Calculated properties

We ran DFT-r2SCAN on Y3NiIn5 (P-62m) and found that its 5p-projected electron count per In site in the occupied bands is 2.3 and its occupied In 5p band centre relative to E_F is -2.78 eV.

We ran r2SCAN+rVV10 on Sr2PbS3 (Immm) and found that its energy spacing of the two uppermost valence bands is 0.89 eV.

When YAlCO (R-3m) is calculated with r2SCAN shifted to the HSE06 gap, the n_∞ is 2.66, the optical dielectric constant is 7.06, the optical constant n at 589 nm is 3.18, the optical anisotropy Δn in the long-wavelength limit is 0.203, the birefringence at 589 nm is 0.448 and the lowest photon energy with direct absorption coefficient α_dir ≥ 1 μm⁻¹ is 1.97 eV.

We ran r2SCAN+rVV10 on Eu2AgTe4 (P-4m2) and found that its enthalpy of formation is -1.17 eV per atom.

We ran the RPA on two polymorphs on ZrO2 (Pca21) and found that its change in the energy above the starting phase on going from DFT to RPA is 0.0 meV atom⁻¹ and its RPA energy relative to the starting structure is 0.0 meV atom⁻¹.

When HgAsP (P3m1) is calculated with r2SCAN+SOC (remark: The undoped crystal's own electrons and holes change the coefficient by 10 μV/K or more up to 10¹⁹ per cm³ at 600 K and up to 10¹⁹ at 900 K, and the second set's often at heavier doping and lower temperature too. Those values, of which some even have their sign reversed, hang on the gap, and on giving electrons and holes the same relaxation time. r2SCAN usually makes a gap too narrow. HSE06 gives these bands a gap of 0.61 eV), the 300 K thermoelectric power (TEP) without doping is -257 μV/K, the 600 K thermoelectric power (TEP) without doping is -163 μV/K and the 900 K thermoelectric power (TEP) without doping is -129 μV/K.

We ran r2SCAN+D3(BJ) on Te4As3PI4 (P3m1) (+1.6% uniaxial strain along [1-100]) and found that its frequency of the lowest Γ-point optical mode (negative values denote imaginary frequencies) is 57.19 1/cm.

We ran DFT-r2SCAN on Na2Ca3Si3O10 (C2/c) and found that its single-axis rms displacement u_rms (Na, 298 K) is 0.112 Å, its single-axis rms displacement u_rms (Ca, 298 K) is 0.086 Å, its single-axis rms displacement u_rms (Si, 298 K) is 0.071 Å and its single-axis rms displacement u_rms (O, 298 K) is 0.091 Å.

When Cd2Ti4N3 (R-3m) is calculated with DFT-r2SCAN, the enthalpy of formation is -1.37 eV per atom.

When chalcopyrite InGaP2 (I-42d) is calculated with DFT-r2SCAN, the crystal density is 4.48 g cm⁻³, the E_compound − E_competing phases is 12 meV atom⁻¹ and the atomisation energy per atom is 3.44 eV per atom.

We ran r2SCAN shifted to the HSE06 gap on KTaCl2F4 (P42/mcm) and found that its n_o(589 nm) is 1.65 and its c-axis refractive index at 589 nm is 1.56.

When RbLiHg2Cl6 (R-3) is calculated with r2SCAN+rVV10, the rubidium electric field gradient (V_zz) is -3.53 ×10²¹ V/m², the Rb quadrupolar asymmetry parameter η_Q is 0.00, the magnitude of the Rb quadrupole coupling constant is 11.4 MHz, the highest-frequency Rb NQR line is 5.71 MHz and the lithium electric field gradient (V_zz) is -0.01 ×10²¹ V/m².

We ran r2SCAN+rVV10 on C6H6KLiO7 (P-1) and found that its CBM effective mass is 4.30 m0.

When hole carriers in Ba2Nb2O7 (C2/m) is calculated with HSE06+SOC, the thermopower at 900 K for a doping level of 1e+18 cm⁻³ is 815 μV/K, the thermopower at 900 K for a doping level of 1e+19 cm⁻³ is 617 μV/K, the thermopower at 900 K for a doping level of 1e+20 cm⁻³ is 419 μV/K and the thermopower at 900 K for a doping level of 1e+21 cm⁻³ is 224 μV/K.

We ran r2SCAN+rVV10 on CdBe4Te5 (I-4m2) and found that its calculated band gap E_g is 2.10 eV.

We ran DFT-r2SCAN on LaY7Sc2 (Immm) and found that its atomic volume is 32.2 A^3/atom.

When Mg3Zn9Al2 (Immm) is calculated with DFT-PBEsol (remark: without LO-TO splitting), the highest phonon wavenumber at q = 0 (without LO–TO splitting) is 284 1/cm.

We ran DFT-HSE06 on K3Mn5Al2Ge2O18 (C2/m) and found that its calculated band gap E_g is 2.38 eV.

When ScIn2S4 (R-3m) is calculated with r2SCAN+rVV10, the bulk modulus K is 36 GPa.

When Sn5SbTe4 (I4/mmm) is calculated with r2SCAN+rVV10, the antimony electric field gradient (V_zz) is -10.2 ×10²¹ V/m², the Sb quadrupolar asymmetry parameter η_Q is 0.00, the magnitude of the Sb quadrupole coupling constant is 134 MHz and the highest-frequency Sb NQR line is 40.2 MHz.

We ran DFT-r2SCAN on La3Ni2Si4 (C2/m) and found that its CIELAB lightness L* is 75, its a* is -2, its yellowness (b*) is 4 and its chroma C* is 5.

We ran DFT-HSE06 on SrZr5O11 (Cmcm) and found that its calculated band gap E_g is 5.40 eV.

We ran DFT-r2SCAN on Ni2CuIn6 (I4/mmm) and found that its enthalpy of formation is -0.15 eV per atom.

When BiSc6S3 (P21/m) is calculated with DFT-r2SCAN, the electronic DOS at the Fermi energy is 0.54 per eV per atom.

We ran r2SCAN+D3 on BiMg2VO6 (Pnma) and found that its optical dielectric constant is 3.81.

We ran DFT-r2SCAN on CaRhPd2Ga4 (R-3m) and found that its atomic volume is 17.5 A^3/atom.

We ran DFT-r2SCAN on Y2Ir3Cu (R-3m) and found that its yttrium electric field gradient (V_zz) is -0.88 ×10²¹ V/m², its Y quadrupolar asymmetry parameter η_Q is 0.00, its copper electric field gradient (V_zz) is -4.19 ×10²¹ V/m², its Cu quadrupolar asymmetry parameter η_Q is 0.00, its magnitude of the Cu quadrupole coupling constant is 22.3 MHz and its highest-frequency Cu NQR line is 11.1 MHz.

When La2ZnTi2O8 (P-4m2) is calculated with DFT-r2SCAN, the elastic constant C11 is 271 GPa, the elastic constant C12 is 96.7 GPa, the elastic constant C13 is 125 GPa, the elastic constant C33 is 159 GPa, the elastic constant C44 is 57.4 GPa and the elastic constant C66 is 82.4 GPa.

When CaVF6 (P-1) is calculated with r2SCAN+U, the calcium electric field gradient (V_zz) is -0.93 ×10²¹ V/m², the Ca quadrupolar asymmetry parameter η_Q is 0.24, the magnitude of the Ca quadrupole coupling constant is 0.920 MHz, the highest-frequency Ca NQR line is 0.196 MHz, the vanadium electric field gradient (V_zz) is 11.4 ×10²¹ V/m² and the V quadrupolar asymmetry parameter η_Q is 0.09.

We ran DFT-r2SCAN on FrRu2O8 (R-3m) and found that its magnetic moment is 0.09 Bohr magnetons per atom.

When neptunium-237 Mössbauer spectra of LiNpBr6 (R-3) is calculated with DFT-r2SCAN, the δ_IS (Np, rel. to NpAl2) is -17 mm/s.

We ran r2SCAN+rVV10 on the (110) face of HfGe7Se16 (P-4) and found that its E_surf is 0.50 J/m².